1. trigonal RhPtSn2 in P-3m1: DFT (r2SCAN) principal EFG component Vzz at the Rh site -9.01 ×10²¹ V/m², asymmetry parameter of the electric field gradient at Rh 0.00, principal EFG component Vzz at the Sn site 7.65 ×10²¹ V/m², asymmetry parameter of the electric field gradient at Sn 0.00
2. orthorhombic K2VCl6 in Pnnm: r2SCAN+U+rVV10 average volume per atom 24.9 Å3/atom
3. cubic Cu3Al5As2Se6 in I-43m: r2SCAN+rVV10 density ρ 4.54 g cm⁻³, decomposition energy (negative if stable) 1 meV/atom, cohesive energy 4.04 eV per atom
4. CdReF6 in R-3: hybrid DFT (HSE06) calculated direct band gap 4.00 eV
5. orthorhombic CaMg2VO4 in Cmmm: hybrid DFT (HSE06) (remark: not the ground state) net magnetic moment μ 0.38 μB/atom
6. hexagonal SrHSBr in P6_3mc: hybrid DFT (HSE06) calculated band gap 5.16 eV
7. ceria (cerium(IV) oxide) in Fm-3m, substitutional Fe impurity at the Ce site: r2SCAN with HSE06 band edges (remark: further charges may be stable) zero-phonon line for electron capture in charge state 0 2.09 eV, structural relaxation energy after a defect of charge 0 captures an electron 0.96 eV, mean phonon energy ħω for electron capture at q = 0 55 meV, classical electron capture barrier ΔEb (initial charge 0) 0.34 eV, free-to-bound emission peak (radiative electron capture, initial q = 0) 1.14 eV, full width at half maximum of the emission band at 300 K for electron capture at charge 0 0.61 eV
8. monoclinic Y3InTe2 in C2/m, temperature: 300: r2SCAN+rVV10 fractional four-phonon contribution to the inverse lifetime of heat-carrying phonons at 300 K from Boltzmann transport theory at the r2SCAN level 9.6 %, Λ50 at 300 K (phonon BTE, r2SCAN) 29.0 nm
9. tetragonal AlN (aluminium nitride) in P4_2/mnm, substitutional Eu impurity at the Al site: r2SCAN with HSE06 band edges E_ZPL (hole capture, initial charge -1) 3.51 eV, reorganization energy for hole capture by the q = -1 defect 0.69 eV, mean phonon energy ħω for hole capture at q = -1 74 meV, Huang–Rhys factor (lower bound) for hole capture in the -1 charge state 9.3, classical barrier for nonradiative hole capture in charge state -1 2.91 eV, PL peak position for radiative hole capture by the -1 charge state 2.83 eV
10. B1 magnesium monoxide: diffusion Monte Carlo on cohesion (with LDA's fixed nodes, against r2SCAN) DMC correction to the cohesive energy -0.12 eV per atom
11. Ag3P2O7 in Imma: DFT (r2SCAN) Curie–Weiss temperature -149 K
12. monoclinic C2CdN2Se2 in C2/m, at 0.5 GPa: HSE06+D3(BJ) calculated band gap 2.10 eV